Calculated properties

β-Al2TiO5 [Cmcm], +2.4% biaxial strain in the (001) plane by vdW-DF-C09 => mh* (harmonic average over directions) 0.985 m_0
Au4H4Se3S [Cm] by HSE06+D3(BJ) => mh* (harmonic average over directions) 0.358 m_0, GH 4.23 GPa, Hill-averaged Young's modulus 11.96 GPa, highest phonon frequency at q = 0 for the cell used in the calculation 2551 1/cm, Poisson's ratio (Voigt–Reuss–Hill average) 0.413
AgLi2LaP2 [P-3m1] by r²SCAN (remark: doubtful) => mh* (harmonic average over directions) 0.440 m_0
LuAlH4F2 [I4/mmm] by r²SCAN (remark: doubtful) => mh* (harmonic average over directions) 0.699 m_0
Ca2TiSnO6 [Fm-3m], on the lattice of Pb2TiSnO6 by GGA-PBEsol (remark: doubtful) => mh* (harmonic average over directions) 1.065 m_0
CaSnZn2O4 [Pmm2] by GGA-PBEsol => mh* (harmonic average over directions) 3.098 m_0
TaNiGa [F-43m] by optB88-vdW (remark: doubtful: the gap is so narrow that the bands may be inverted) => mh* (harmonic average over directions) 0.166 m_0
LiMgZrAu [F-43m] by GGA-PBEsol => mh* (harmonic average over directions) 0.260 m_0, GH 58.69 GPa, Hill-averaged Young's modulus 145.8 GPa, C11 142.3 GPa, C12 70.02 GPa
Ba2ZrGeO6 [P4/mmm] by r²SCAN (remark: doubtful) => mh* (harmonic average over directions) 1.290 m_0
C16H22O8 [P-1], at 1 GPa by GAM (remark: doubtful) => mh* (harmonic average over directions) 2.487 m_0
LaYTa2O8 [P2], (1+1) SL by GGA-PBEsol => mh* (harmonic average over directions) 2.056 m_0
ordered Ba0.8Sr0.2Te [R-3m] by GGA-PBEsol => mh* (harmonic average over directions) 0.360 m_0